Computed values

Formula & Symmetry & Case & Functional & Remark & Result \\
\hline
MnMo6Te6 & C2/m, #12 & - & r2SCAN+rVV10 & - & number of electrons in occupied 5p states per Te atom 4.4; DOS-weighted average of E − EF over occupied Te 5p states -3.38 eV \\
BaGa2SiS6 & P1, #1 & hole carriers & HSE06+SOC & - & highest power factor normalised by the relaxation time at room temperature 20 ×10¹⁰ W/(m K² s); highest power factor normalised by the relaxation time at 600 K 28 ×10¹⁰ W/(m K² s); highest power factor normalised by the relaxation time at 900 K 30 ×10¹⁰ W/(m K² s) \\
TaNi3 & Pmmn & - & r2SCAN & - & number of electrons in occupied 5d states per Ta atom 4.1; DOS-weighted average of E − EF over occupied Ta 5d states -3.33 eV; number of electrons in occupied 3d states per Ni atom 8.8; DOS-weighted average of E − EF over occupied Ni 3d states -2.27 eV \\
V2CH & R-3m & - & r2SCAN & - & elastic shear modulus 135 GPa; modulus of elasticity in tension 341 GPa \\
PdPt2Sb2 & R-3m, #166 & [11-20] axis strained uniaxially by -2% & PBEsol+DMFT & - & maximum long-time d-shell magnetic moment in the paramagnetic phase 0.008 μ_B; highest instantaneous on-site magnetic moment of the d electrons 0.711 μ_B; quasiparticle mass enhancement 1.007 \\
Zr5Co2In4 & Pbam, #55 & - & r2SCAN & - & ΔEf -0.43 eV per atom \\
Y2Pt3ZnGa4 & P-4m2, #115 & neutral antisite zinc on the yttrium sublattice (ZnY), calculated in a cell of 30 atoms & PBEsol & - & density of states N(E) averaged over approximately EF ± 0.4 eV 0.478 states/eV per atom \\
Na3AsS3 & P2_13, #198 & arsenic vacancy defect (VAs) & r2SCAN with HSE06 band edges & further charges may be stable & E(−/+) - E_VBM 1.64 eV; E_CBM - E(−/+) 1.79 eV; E(3−/2−) - E_VBM 2.54 eV; E_CBM - E(3−/2−) 0.89 eV \\
HfMoO4 & P2/c, #13 & - & r2SCAN0 & - & ΔEf -2.91 eV per atom \\
TiRhPdGa & I-4m2, #119 & - & r2SCAN & - & atomic volume 14.4 Å³ per atom \\
Y3SnN & Pm-3m & - & r2SCAN & - & closest Y–N contact distance 2.40 Å; closest Y–Sn contact distance 3.39 Å \\
CuAgGa2Br8 & C2, #5 & pressurized to 3 GPa & r2SCAN & - & atomic volume 26.7 Å³ per atom \\
Ti2Mo2C3 & C2/m, #12 & - & r2SCAN & - & Vzz(Ti) 2.27 ×10²¹ V/m²; EFG asymmetry (Ti) 0.10; Ti quadrupolar coupling constant CQ (absolute value) 13.5 MHz; highest ν_NQR(Ti) 2.90 MHz; Vzz(Mo) -7.45 ×10²¹ V/m²; EFG asymmetry (Mo) 0.10 \\
Na6PdAu2 & R-3m & - & r2SCAN & - & unscreened plasma frequency 3.96 eV; root mean square (RMS) electron velocity on the Fermi surface 6.51 ×10⁵ m/s; interconnect figure of merit ρλ 21.9 ×10⁻¹⁶ Ω m²; minimum unscreened plasma frequency 3.36 eV; largest principal plasma frequency 4.94 eV; figure of merit ρλ along the optimal transport axis 13.9 ×10⁻¹⁶ Ω m² \\
Sr2ZrNbO6 & C2/m, #12 & - & r2SCAN & - & atomic volume 13.5 Å³ per atom \\
InGa2Al3N6 & P3m1, #156 & - & LDA & - & ΔEf -1.12 eV per atom \\